Calculated properties

formula & symmetry & method & remark & net magnetic moment [μB per formula unit] \\
\hline
Tb2PdAg & P4/mmm & r²SCAN & 4f moments left out & 0.00 \\
FeZrF6 & Fm-3m & GGA-PBEsol & other calculations of this phase find no net moment & 4.0 \\
orthorhombic CuVS3 & Pnma & r²SCAN & - & 0.00 \\
CsOsF6 & R-3m & DD-RSH-CAM & other calculations of this phase find no net moment & 3.00 \\
tetragonal K2CoH6 & I4/mmm & r²SCAN & the magnetic order is undecided & 0.00 \\
monoclinic Co5AgPd & P21/m & DFT-LDA & another spin order may be lower & 8.51 \\
monoclinic Cs2Y2Ti3O10 & C2/c & r2SCAN+U+rVV10 & - & 0.00 \\
orthorhombic TiCuGe & Pnma & r2SCAN+rVV10 & - & 0.00 \\
orthorhombic YAl4N5 & Cmc21 & r²SCAN & - & 0.00 \\
NpAsTe & P4/nmm & HSE & other calculations of this phase find no net moment & 3.43 \\
hexagonal Nb2Mn3Ni & P63/mmc & r²SCAN & - & 0.00 \\
cubic Rb2NaCrF6 & Fm-3m & DFT-LDA & - & 3.0 \\
Co2NiAl & I4/mmm & GGA-PBEsol & another spin order may be lower & 2.74 \\
tetragonal Pt7SnSb2 & I4/mmm & r²SCAN & - & 0.00 \\
RbPb3O3F3 & R3 & r2SCAN+rVV10 & - & 0.00 \\
orthorhombic Fe3Pt2PdNi2 & Pmmm & r²SCAN & another spin order may be lower & 11.91 \\
tetragonal LiAlGe2P4 & I-4 & r²SCAN & - & 0.00 \\
cubic Rb2NaScBr6 & Fm-3m & r2SCAN+rVV10 & - & 0.00 \\
rhombohedral Mn2CoCuSb2 & R3m & GGA-PBEsol & - & 8.00 \\
triclinic SnTaOF5 & P-1 & r2SCAN+rVV10 & - & 0.00 \\
tetragonal WMnRh6 & P4/mmm & r²SCAN & - & 3.86 \\
monoclinic WMo3N6 & P21/m & r²SCAN & - & 0.00 \\
monoclinic KCaO3(O2)2 & C2 & r²SCAN & - & 1.00 \\
Mo4GaTe8 & F-43m & GGA-PBEsol & - & 0.85 \\